First-principles data

We ran r2SCAN+rVV10 shifted to the HSE06 gap on Ba2ZnSe3 [Pnma] and found that its refractive index at 589 nm (along a) is 2.50, its refractive index at 589 nm (along b) is 2.55 and its refractive index at 589 nm (along c) is 2.51.

We ran r2SCAN shifted to the HSE06 gap on YIr2O6 [P-31m] and found that its refractive index at 589 nm (across c) is 0.82 and its refractive index at 589 nm (along c) is 1.92.

When Ca2In2O5 [Pnma] is calculated with r2SCAN shifted to the HSE06 gap, the refractive index at 589 nm (along a) is 1.98, the refractive index at 589 nm (along b) is 1.98 and the refractive index at 589 nm (along c) is 1.96.

We ran GGA-PBEsol on GeMg4O5 [I4/mmm] (at p = 5 GPa) and found that its refractive index at 589 nm is 2.137, its refractive index at 193 nm is 2.169 and its extinction coefficient at 193 nm is 0.921.

When La2MgFeO6 [C2/m] is calculated with r2SCAN+U shifted to the HSE06 gap, the refractive index at 589 nm (at 54° from a) is 2.21, the refractive index at 589 nm (at 13° from b) is 2.53 and the refractive index at 589 nm (at 25° from c) is 2.64.

When CrSe3 [P2_1/m] is calculated with r2SCAN+rVV10 shifted to the HSE06 gap, the refractive index at 589 nm (at 28° from c) is 3.40, the refractive index at 589 nm (along b) is 3.74 and the refractive index at 589 nm (at 34° from a) is 4.06.

We ran r2SCAN+rVV10 shifted to the HSE06 gap on C5H6N4 [P-1] and found that its refractive index at 589 nm (at 20° from b) is 1.55, its refractive index at 589 nm (at 44° from c) is 1.94 and its refractive index at 589 nm (at 51° from c) is 2.00.

We ran r2SCAN shifted to the HSE06 gap on YbSiF7 [P2_1] and found that its refractive index at 589 nm (at 32° from a) is 1.39, its refractive index at 589 nm (along b) is 1.40 and its refractive index at 589 nm (at 44° from c) is 1.41.

When NaLa2BiO6 [P21/c] is calculated with r2SCAN shifted to the HSE06 gap, the refractive index at 589 nm (at 18° from c) is 2.06, the refractive index at 589 nm (along b) is 2.09 and the refractive index at 589 nm (at 16° from a) is 2.10.

We ran r2SCAN shifted to the HSE06 gap on SrRuO4Cl [P-1] and found that its refractive index at 589 nm (at 49° from c) is 1.66, its refractive index at 589 nm (nearly perpendicular to the bc plane) is 1.91 and its refractive index at 589 nm (at 37° from b) is 2.13.

When C12H8Br2O4S2 [C2/c] is calculated with r2SCAN+rVV10 shifted to the HSE06 gap, the refractive index at 589 nm (nearly perpendicular to the ab plane) is 1.97, the refractive index at 589 nm (along b) is 2.06 and the refractive index at 589 nm (at 9° from a) is 2.15.

When Ag3SnCl7 [Cm] is calculated with r2SCAN+rVV10 shifted to the HSE06 gap, the refractive index at 589 nm (at 35° from c) is 2.05, the refractive index at 589 nm (along b) is 2.09 and the refractive index at 589 nm (at 20° from a) is 2.12.

When LaAs5 [P21/m] is calculated with r2SCAN shifted to the HSE06 gap, the refractive index at 589 nm (at 47° from c) is 3.58, the refractive index at 589 nm (along b) is 4.05 and the refractive index at 589 nm (at 32° from a) is 4.55.

When TlFeBr3 [Pnma] is calculated with r2SCAN+U+rVV10 shifted to the HSE06 gap, the refractive index at 589 nm (along a) is 2.22, the refractive index at 589 nm (along b) is 2.21 and the refractive index at 589 nm (along c) is 2.24.

When Ba3InSb3 [Pnma] is calculated with r2SCAN+rVV10 shifted to the HSE06 gap, the refractive index at 589 nm (along a) is 3.97, the refractive index at 589 nm (along b) is 3.77 and the refractive index at 589 nm (along c) is 3.97.

When Ca3In2N4 [C2/c] is calculated with r2SCAN shifted to the HSE06 gap, the refractive index at 589 nm (at 17° from a) is 2.68, the refractive index at 589 nm (along b) is 2.75 and the refractive index at 589 nm (at 17° from c) is 2.82.

We ran r2SCAN+rVV10 shifted to the HSE06 gap on Tb7RhBr12 [R-3] and found that its refractive index at 589 nm (across c) is 1.95 and its refractive index at 589 nm (along c) is 2.30.

We ran r2SCAN shifted to the HSE06 gap on NaYSi2O6 [C2/c] and found that its refractive index at 589 nm (nearly perpendicular to the ab plane) is 1.66, its refractive index at 589 nm (at 3° from a) is 1.67 and its refractive index at 589 nm (along b) is 1.68.

When Na2PtO3 [Fddd] is calculated with r2SCAN shifted to the HSE06 gap, the refractive index at 589 nm (along a) is 2.20, the refractive index at 589 nm (along b) is 2.29 and the refractive index at 589 nm (along c) is 2.36.

When Ba3Ta2Se8 [P2] is calculated with r2SCAN+rVV10 shifted to the HSE06 gap, the refractive index at 589 nm (perpendicular to the ab plane) is 3.70, the refractive index at 589 nm (along b) is 3.87 and the refractive index at 589 nm (along a) is 4.23.

We ran r2SCAN shifted to the HSE06 gap on KAuO [I4/mmm] and found that its refractive index at 589 nm (across c) is 2.17 and its refractive index at 589 nm (along c) is 1.95.

We ran r2SCAN+U shifted to the HSE06 gap on Fe9Ga7O24 [P1] and found that its refractive index at 589 nm (at 33° from c) is 2.15, its refractive index at 589 nm (at 34° from b) is 2.20 and its refractive index at 589 nm (at 11° from a) is 2.22.

We ran r2SCAN+rVV10 shifted to the HSE06 gap on C15H16N4O [P-1] and found that its refractive index at 589 nm (at 47° from a) is 1.56, its refractive index at 589 nm (at 32° from c) is 1.89 and its refractive index at 589 nm (at 29° from b) is 2.05.

When TlAgNpSe3 [Cmcm] is calculated with r2SCAN+rVV10 shifted to the HSE06 gap, the refractive index at 589 nm (along a) is 3.54, the refractive index at 589 nm (along b) is 3.22 and the refractive index at 589 nm (along c) is 3.40.

When TlCrBr4 [C2/c] is calculated with r2SCAN+U+rVV10 shifted to the HSE06 gap, the refractive index at 589 nm (at 43° from c) is 2.29, the refractive index at 589 nm (along b) is 2.31 and the refractive index at 589 nm (at 17° from a) is 2.35.

We ran r2SCAN+U+rVV10 shifted to the HSE06 gap on FeBr2 [Ibam] and found that its refractive index at 589 nm (along a) is 1.89, its refractive index at 589 nm (along b) is 1.93 and its refractive index at 589 nm (along c) is 2.02.

We ran r2SCAN+rVV10 shifted to the HSE06 gap on Rb2Tl2Se3 [C2/m] and found that its refractive index at 589 nm (at 49° from a) is 0.14, its refractive index at 589 nm (at 23° from c) is 2.54 and its refractive index at 589 nm (along b) is 3.03.

When K2TlAsF6 [P1] is calculated with r2SCAN shifted to the HSE06 gap, the refractive index at 589 nm (at 52° from a) is 1.58, the refractive index at 589 nm (at 9° from c) is 1.64 and the refractive index at 589 nm (at 28° from b) is 1.65.

We ran r2SCAN+rVV10 shifted to the HSE06 gap on C10H10N6O [C2/c] and found that its refractive index at 589 nm (at 28° from c) is 1.55, its refractive index at 589 nm (along b) is 1.86 and its refractive index at 589 nm (at 18° from a) is 2.08.

We ran r2SCAN+rVV10 shifted to the HSE06 gap on C10H8FNO2S [P-1] and found that its refractive index at 589 nm (at 25° from a) is 1.59, its refractive index at 589 nm (at 26° from b) is 1.82 and its refractive index at 589 nm (at 47° from c) is 1.90.

We ran r2SCAN+rVV10 shifted to the HSE06 gap on RbCmS2 [P6_3/mmc] and found that its refractive index at 589 nm (across c) is 2.40 and its refractive index at 589 nm (along c) is 2.23.

When C8H22Br2Si3 [C2/c] is calculated with r2SCAN+rVV10 shifted to the HSE06 gap, the refractive index at 589 nm (at 6° from c) is 1.67, the refractive index at 589 nm (along b) is 1.72 and the refractive index at 589 nm (nearly perpendicular to the bc plane) is 1.78.